Q: What does r2SCAN give for Ag2ZnGa2 [Cmc21]?
A: The conventional cell volume (Z = 4) is 339.2 Å³.

Q: What does r2SCAN+rVV10 give for YMo2N5 [C2, #5]?
A: The conventional cell volume (Z = 4) is 343.4 Å³.